We ran HSE06 + spin-orbit coupling on conduction electrons in ZnCaSbF in P4/nmm and found that its max. power factor/τ (T = 300 K) is 4.9 ×10¹⁰ W/(m K² s), its max. power factor/τ (T = 600 K) is 12 ×10¹⁰ W/(m K² s) and its max. power factor/τ (T = 900 K) is 33 ×10¹⁰ W/(m K² s).

When conduction electrons in BaNiO3-type barium zirconium selenide is calculated with r²SCAN + spin-orbit coupling (remark: The undoped crystal's own electrons and holes change the coefficient by 10 μV/K or more up to 10¹⁹ per cm³ at 300 K, up to 10²⁰ at 600 K and up to 10²⁰ at 900 K, and the second set's often at heavier doping and lower temperature too. Those values, of which some even have their sign reversed, hang on the gap, and on giving electrons and holes the same relaxation time. r2SCAN can close a real gap. HSE06 gives these bands a gap of 0.02 eV), the max. power factor/τ (T = 300 K) is 7.6 ×10¹⁰ W/(m K² s), the max. power factor/τ (T = 600 K) is 20 ×10¹⁰ W/(m K² s) and the max. power factor/τ (T = 900 K) is 27 ×10¹⁰ W/(m K² s).

When conduction electrons in ordered CdTe0.2S0.8 in I-4m2 is calculated with HSE06 + spin-orbit coupling, the max. power factor/τ (T = 300 K) is 1.5 ×10¹⁰ W/(m K² s), the max. power factor/τ (T = 600 K) is 4.2 ×10¹⁰ W/(m K² s) and the max. power factor/τ (T = 900 K) is 7.6 ×10¹⁰ W/(m K² s).

When conduction electrons in silver magnesium tin sulfide Ag2MgSnS4 in P-42m is calculated with r²SCAN + spin-orbit coupling (remark: The undoped crystal's own electrons and holes change the coefficient by 10 μV/K or more up to 10¹⁸ per cm³ at 900 K, and the second set's often at heavier doping and lower temperature too. Those values hang on the gap, and on giving electrons and holes the same relaxation time. r2SCAN usually makes a gap too narrow. HSE06 gives these bands a gap of 1.58 eV), the highest power factor normalised by the relaxation time at 300 K with a Seebeck coefficient of magnitude no less than 100 microvolts per K is 3.0 ×10¹⁰ W/(m K² s).

When valence-band holes in silver cadmium oxide Ag2CdO4 in I41/amd is calculated with r²SCAN + spin-orbit coupling (remark: The undoped crystal's own electrons and holes change the coefficient by 10 μV/K or more up to 10¹⁸ per cm³ at 600 K and up to 10²⁰ at 900 K, and the second set's often at heavier doping and lower temperature too. Those values, of which some even have their sign reversed, hang on the gap, and on giving electrons and holes the same relaxation time. r2SCAN usually makes a gap too narrow. HSE06 gives these bands a gap of 1.99 eV), the max. power factor/τ (T = 300 K) is 30 ×10¹⁰ W/(m K² s), the max. power factor/τ (T = 600 K) is 54 ×10¹⁰ W/(m K² s) and the max. power factor/τ (T = 900 K) is 63 ×10¹⁰ W/(m K² s).

When electrons in 4H-SiC in P63mc is calculated with HSE06 + spin-orbit coupling, the max. power factor/τ (T = 300 K) is 13 ×10¹⁰ W/(m K² s), the max. power factor/τ (T = 600 K) is 45 ×10¹⁰ W/(m K² s) and the max. power factor/τ (T = 900 K) is 85 ×10¹⁰ W/(m K² s).

When conduction electrons in silver indium fluoride Ag2InF5 in Cmcm is calculated with r²SCAN + spin-orbit coupling, the max. power factor/τ (T = 300 K) is 3.0 ×10¹⁰ W/(m K² s), the max. power factor/τ (T = 600 K) is 8.5 ×10¹⁰ W/(m K² s) and the max. power factor/τ (T = 900 K) is 16 ×10¹⁰ W/(m K² s).

When valence-band holes in lead monosulfide in Pnma is calculated with HSE06 + spin-orbit coupling, the highest power factor normalised by the relaxation time at 300 K with a Seebeck coefficient of magnitude no less than 100 microvolts per K is 11 ×10¹⁰ W/(m K² s) and the highest power factor normalised by the relaxation time at 600 K with a Seebeck coefficient of magnitude no less than 100 microvolts per K is 41 ×10¹⁰ W/(m K² s).

When valence-band holes in tungstia in P21/c is calculated with r²SCAN + spin-orbit coupling, the max. power factor/τ (T = 300 K) is 17 ×10¹⁰ W/(m K² s), the max. power factor/τ (T = 600 K) is 45 ×10¹⁰ W/(m K² s) and the max. power factor/τ (T = 900 K) is 63 ×10¹⁰ W/(m K² s).

We ran r²SCAN + spin-orbit coupling on valence-band holes in strontium beryllium oxide Sr3Be2O5 in P21/c and found that its max. power factor/τ (T = 300 K) is 9.7 ×10¹⁰ W/(m K² s).

We ran HSE06 + spin-orbit coupling on valence-band holes in potassium beryllium phosphate in Pna21 and found that its max. power factor/τ (T = 300 K) is 7.9 ×10¹⁰ W/(m K² s), its max. power factor/τ (T = 600 K) is 13 ×10¹⁰ W/(m K² s) and its max. power factor/τ (T = 900 K) is 16 ×10¹⁰ W/(m K² s).

We ran r²SCAN + spin-orbit coupling on holes in BaAs2 in Pc (remark: The undoped crystal's own electrons and holes change the coefficient by 10 μV/K or more up to 10¹⁹ per cm³ at 600 K and up to 10²⁰ at 900 K, and the second set's often at heavier doping and lower temperature too. Those values, of which some even have their sign reversed, hang on the gap, and on giving electrons and holes the same relaxation time. r2SCAN usually makes a gap too narrow. HSE06 gives these bands a gap of 0.82 eV) and found that its max. power factor/τ (T = 300 K) is 14 ×10¹⁰ W/(m K² s), its max. power factor/τ (T = 600 K) is 23 ×10¹⁰ W/(m K² s) and its max. power factor/τ (T = 900 K) is 29 ×10¹⁰ W/(m K² s).

We ran r²SCAN + spin-orbit coupling on electrons in pyrochlore Sc2Si2O7 in Fd-3m and found that its max. power factor/τ (T = 300 K) is 30 ×10¹⁰ W/(m K² s), its max. power factor/τ (T = 600 K) is 35 ×10¹⁰ W/(m K² s) and its max. power factor/τ (T = 900 K) is 37 ×10¹⁰ W/(m K² s).

We ran r²SCAN + spin-orbit coupling on conduction electrons in Ag6SbAsS6 in R3 and found that its highest power factor normalised by the relaxation time at 300 K with a Seebeck coefficient of magnitude no less than 100 microvolts per K is 9.1 ×10¹⁰ W/(m K² s).

We ran r²SCAN + spin-orbit coupling on conduction electrons in 3R-tantalum carbosulfide (remark: The undoped crystal's own electrons and holes change the coefficient by 10 μV/K or more up to 10²¹ per cm³ at 300 K, up to 10²¹ at 600 K and up to 10²¹ at 900 K, and the second set's often at heavier doping and lower temperature too. Those values hang on the overlap, and on giving electrons and holes the same relaxation time. r2SCAN can close a real gap) and found that its max. power factor/τ (T = 300 K) is 4.5 ×10¹⁰ W/(m K² s), its max. power factor/τ (T = 600 K) is 12 ×10¹⁰ W/(m K² s) and its max. power factor/τ (T = 900 K) is 17 ×10¹⁰ W/(m K² s).

When conduction electrons in Ba3ScCO3F7 in Cmcm is calculated with HSE06 + spin-orbit coupling (remark: The electrons are so heavy that they may hop rather than move in bands, which the calculation assumes), the max. power factor/τ (T = 300 K) is 2.8 ×10¹⁰ W/(m K² s) and the max. power factor/τ (T = 600 K) is 3.1 ×10¹⁰ W/(m K² s).

When holes in Na4TiO4 in P-1 is calculated with HSE06 + spin-orbit coupling (remark: The holes are so heavy that they may hop rather than move in bands, which the calculation assumes), the max. power factor/τ (T = 300 K) is 5.5 ×10¹⁰ W/(m K² s), the max. power factor/τ (T = 600 K) is 7.0 ×10¹⁰ W/(m K² s) and the max. power factor/τ (T = 900 K) is 7.3 ×10¹⁰ W/(m K² s).

We ran HSE06 + spin-orbit coupling on valence-band holes in Mg6SeS5 in C2/m and found that its highest power factor normalised by the relaxation time at 300 K with a Seebeck coefficient of magnitude no less than 100 microvolts per K is 17 ×10¹⁰ W/(m K² s).

We ran r²SCAN + spin-orbit coupling on valence-band holes in BaNpO4(OH)·H2O in P-1 (remark: The undoped crystal's own electrons and holes change the coefficient by 10 μV/K or more up to 10¹⁸ per cm³ at 900 K, and the second set's often at heavier doping and lower temperature too. Those values hang on the gap, and on giving electrons and holes the same relaxation time. r2SCAN usually makes a gap too narrow. HSE06 gives these bands a gap of 3.18 eV; The holes are so heavy that they may hop rather than move in bands, which the calculation assumes) and found that its max. power factor/τ (T = 300 K) is 5.1 ×10¹⁰ W/(m K² s), its max. power factor/τ (T = 600 K) is 5.3 ×10¹⁰ W/(m K² s) and its max. power factor/τ (T = 900 K) is 4.8 ×10¹⁰ W/(m K² s).

We ran HSE06 + spin-orbit coupling on valence-band holes in ditin trisulfide in P21/m and found that its max. power factor/τ (T = 900 K) is 31 ×10¹⁰ W/(m K² s).

When conduction electrons in Sm2O2Se in P-3m1 is calculated with r²SCAN + spin-orbit coupling, the max. power factor/τ (T = 300 K) is 6.5 ×10¹⁰ W/(m K² s), the max. power factor/τ (T = 600 K) is 18 ×10¹⁰ W/(m K² s) and the max. power factor/τ (T = 900 K) is 31 ×10¹⁰ W/(m K² s).

We ran r²SCAN + spin-orbit coupling on valence-band holes in NbCa7Si2N9 in P21/m and found that its max. power factor/τ (T = 300 K) is 10 ×10¹⁰ W/(m K² s), its max. power factor/τ (T = 600 K) is 19 ×10¹⁰ W/(m K² s) and its max. power factor/τ (T = 900 K) is 21 ×10¹⁰ W/(m K² s).

When conduction electrons in Al4CdP4Se in R3m is calculated with HSE06 + spin-orbit coupling, the max. power factor/τ (T = 300 K) is 8.8 ×10¹⁰ W/(m K² s), the max. power factor/τ (T = 600 K) is 22 ×10¹⁰ W/(m K² s) and the max. power factor/τ (T = 900 K) is 35 ×10¹⁰ W/(m K² s).

When electrons in LiTlHPO3 in C2 is calculated with HSE06 + spin-orbit coupling, the max. power factor/τ (T = 300 K) is 13 ×10¹⁰ W/(m K² s), the max. power factor/τ (T = 600 K) is 21 ×10¹⁰ W/(m K² s) and the max. power factor/τ (T = 900 K) is 22 ×10¹⁰ W/(m K² s).

We ran r²SCAN + spin-orbit coupling on conduction electrons in indium trinitrate in Cc (remark: The electrons are so heavy that they may hop rather than move in bands, which the calculation assumes) and found that its max. power factor/τ (T = 300 K) is 4.4 ×10¹⁰ W/(m K² s), its max. power factor/τ (T = 600 K) is 3.8 ×10¹⁰ W/(m K² s) and its max. power factor/τ (T = 900 K) is 3.7 ×10¹⁰ W/(m K² s).

We ran HSE06 + spin-orbit coupling on conduction electrons in thallous tetrafluoroborate in Pnma and found that its max. power factor/τ (T = 600 K) is 23 ×10¹⁰ W/(m K² s) and its max. power factor/τ (T = 900 K) is 31 ×10¹⁰ W/(m K² s).

We ran HSE06 + spin-orbit coupling on valence-band holes in β-tellurium(IV) oxide in Pbca and found that its max. power factor/τ (T = 300 K) is 4.6 ×10¹⁰ W/(m K² s), its max. power factor/τ (T = 600 K) is 12 ×10¹⁰ W/(m K² s) and its max. power factor/τ (T = 900 K) is 20 ×10¹⁰ W/(m K² s).

When electrons in Hg2CdTeSe2 in Cmc21 is calculated with HSE06 + spin-orbit coupling, the max. power factor/τ (T = 300 K) is 0.69 ×10¹⁰ W/(m K² s), the max. power factor/τ (T = 600 K) is 2.0 ×10¹⁰ W/(m K² s) and the max. power factor/τ (T = 900 K) is 3.9 ×10¹⁰ W/(m K² s).

We ran HSE06 + spin-orbit coupling on conduction electrons in SrBr2·H2O in Pnma and found that its highest power factor normalised by the relaxation time at 900 K with a Seebeck coefficient of magnitude no less than 100 microvolts per K is 13 ×10¹⁰ W/(m K² s).

We ran r²SCAN + spin-orbit coupling on electrons in Mg(ClO3)2·2H2O in P21/c and found that its max. power factor/τ (T = 300 K) is 12 ×10¹⁰ W/(m K² s), its max. power factor/τ (T = 600 K) is 27 ×10¹⁰ W/(m K² s) and its max. power factor/τ (T = 900 K) is 35 ×10¹⁰ W/(m K² s).

We ran r²SCAN + spin-orbit coupling on conduction electrons in thallium oxide Tl4O3 in P21/m (remark: The undoped crystal's own electrons and holes change the coefficient by 10 μV/K or more up to 10¹⁸ per cm³ at 900 K, and the second set's often at heavier doping and lower temperature too. Those values hang on the gap, and on giving electrons and holes the same relaxation time. r2SCAN usually makes a gap too narrow. HSE06 gives these bands a gap of 1.19 eV) and found that its highest power factor normalised by the relaxation time at 600 K with a Seebeck coefficient of magnitude no less than 100 microvolts per K is 14 ×10¹⁰ W/(m K² s).

When valence-band holes in Ta3O6N in Cm is calculated with r²SCAN + spin-orbit coupling, the max. power factor/τ (T = 300 K) is 6.6 ×10¹⁰ W/(m K² s), the max. power factor/τ (T = 600 K) is 7.2 ×10¹⁰ W/(m K² s) and the max. power factor/τ (T = 900 K) is 7.6 ×10¹⁰ W/(m K² s).